trigonal Ti<sub>3</sub>VAl<sub>2</sub>C<sub>2</sub> (P3m1) / DFT-r2SCAN / unscreened plasma energy of free electrons: 3.15 eV / least unscreened plasma energy over polarisations: 2.02 eV / lowest plasmon: 17.31 eV / sunlight absorbed by an opaque piece: 49 % / daylight through a 10 nm film: 28 % / width of hyperbolic range: 0.00 eV
rhombohedral Ta<sub>2</sub>Cr<sub>3</sub>Ge (R-3m) / DFT-r2SCAN / unscreened plasma energy of free electrons: 3.14 eV / least unscreened plasma energy over polarisations: 3.00 eV / lowest plasmon: 21.27 eV / sunlight absorbed by an opaque piece: 39 % / daylight through a 10 nm film: 15 % / width of hyperbolic range: 0.00 eV
monoclinic CuAu<sub>2</sub>ZnAl (P2<sub>1</sub>/m) / DFT-r2SCAN / unscreened plasma energy of free electrons: 6.21 eV / least unscreened plasma energy over polarisations: 5.12 eV / plasmonic quality −ε1/ε2 at 633 nm: 0.74 / sunlight absorbed by an opaque piece: 28 % / daylight through a 10 nm film: 22 % / width of hyperbolic range: 0.00 eV
orthorhombic In<sub>3</sub>Sn<sub>2</sub>Bi<sub>2</sub> (Immm) / r2SCAN+rVV10 / unscreened plasma energy of free electrons: 7.72 eV / least unscreened plasma energy over polarisations: 7.00 eV / lowest plasmon: 12.16 eV / plasmonic quality −ε1/ε2 at 633 nm: 0.94 / sunlight absorbed by an opaque piece: 19 % / daylight through a 10 nm film: 12 %
hexagonal Sc<sub>2</sub>Ni<sub>3</sub>Ge (P6<sub>3</sub>/mmc) / DFT-r2SCAN / unscreened plasma energy of free electrons: 3.03 eV / least unscreened plasma energy over polarisations: 2.33 eV / lowest plasmon: 15.86 eV / plasmonic quality −ε1/ε2 at 633 nm: 0.05 / sunlight absorbed by an opaque piece: 41 % / daylight through a 10 nm film: 22 %
hexagonal ScRh<sub>3</sub>Ge<sub>2</sub> (P6<sub>3</sub>/mmc) / DFT-r2SCAN / unscreened plasma energy of free electrons: 5.09 eV / least unscreened plasma energy over polarisations: 3.11 eV / lowest plasmon: 20.46 eV / sunlight absorbed by an opaque piece: 45 % / daylight through a 10 nm film: 29 % / width of hyperbolic range: 0.00 eV
LaPdBN (P4/nmm) / DFT-r2SCAN / unscreened plasma energy of free electrons: 4.67 eV / least unscreened plasma energy over polarisations: 4.48 eV / lowest plasmon: 12.78 eV / plasmonic quality −ε1/ε2 at 633 nm: 0.20 / sunlight absorbed by an opaque piece: 49 % / daylight through a 10 nm film: 63 %
CoIrTe6 (R-3) / DFT-r2SCAN / unscreened plasma energy of free electrons: 3.16 eV / least unscreened plasma energy over polarisations: 2.86 eV / lowest plasmon: 18.40 eV / sunlight absorbed by an opaque piece: 41 % / daylight through a 10 nm film: 16 % / width of hyperbolic range: 0.00 eV
orthorhombic Zr<sub>2</sub>TaNbGe<sub>2</sub> (Immm) / DFT-r2SCAN / unscreened plasma energy of free electrons: 4.34 eV / least unscreened plasma energy over polarisations: 3.49 eV / lowest plasmon: 18.55 eV / sunlight absorbed by an opaque piece: 43 % / daylight through a 10 nm film: 20 % / width of hyperbolic range: 0.00 eV
orthorhombic La<sub>4</sub>NiPt<sub>3</sub> (Pmm2) / DFT-r2SCAN / unscreened plasma energy of free electrons: 4.92 eV / least unscreened plasma energy over polarisations: 4.01 eV / lowest plasmon: 11.35 eV / sunlight absorbed by an opaque piece: 45 % / daylight through a 10 nm film: 29 % / width of hyperbolic range: 0.00 eV
orthorhombic Y<sub>2</sub>Al<sub>2</sub>Sn (Cmmm) / DFT-r2SCAN / unscreened plasma energy of free electrons: 3.93 eV / least unscreened plasma energy over polarisations: 2.94 eV / lowest plasmon: 14.48 eV / plasmonic quality −ε1/ε2 at 633 nm: 0.09 / sunlight absorbed by an opaque piece: 43 % / daylight through a 10 nm film: 20 %
tetragonal Ta<sub>2</sub>Ga (I4/mcm) / DFT-r2SCAN / unscreened plasma energy of free electrons: 3.98 eV / least unscreened plasma energy over polarisations: 3.26 eV / lowest plasmon: 19.50 eV / sunlight absorbed by an opaque piece: 46 % / daylight through a 10 nm film: 20 % / width of hyperbolic range: 0.00 eV
trigonal La<sub>3</sub>In<sub>2</sub>Al (P-3m1) / DFT-r2SCAN / unscreened plasma energy of free electrons: 3.04 eV / least unscreened plasma energy over polarisations: 2.81 eV / lowest plasmon: 11.66 eV / plasmonic quality −ε1/ε2 at 633 nm: 0.09 / sunlight absorbed by an opaque piece: 38 % / daylight through a 10 nm film: 19 %
cubic Y<sub>12</sub>Zn<sub>6</sub>Sn (Im-3) / DFT-r2SCAN / unscreened plasma energy of free electrons: 1.48 eV / lowest plasmon: 12.70 eV / plasmonic quality −ε1/ε2 at 633 nm: 0.16 / sunlight absorbed by an opaque piece: 42 % / daylight through a 10 nm film: 28 % / mean interband ε2 from 800 to 2500 nm: 38
orthorhombic Cu<sub>2</sub>Au<sub>7</sub>Al<sub>2</sub> (Immm) / DFT-r2SCAN / unscreened plasma energy of free electrons: 6.58 eV / least unscreened plasma energy over polarisations: 6.11 eV / lowest plasmon: 12.43 eV / plasmonic quality −ε1/ε2 at 633 nm: 1.2 / sunlight absorbed by an opaque piece: 27 % / daylight through a 10 nm film: 36 %
rhombohedral Au<sub>4</sub>Zn<sub>2</sub>In (R-3m) / DFT-r2SCAN / unscreened plasma energy of free electrons: 7.47 eV / least unscreened plasma energy over polarisations: 6.71 eV / lowest plasmon: 10.74 eV / plasmonic quality −ε1/ε2 at 633 nm: 2.1 / sunlight absorbed by an opaque piece: 17 % / daylight through a 10 nm film: 27 %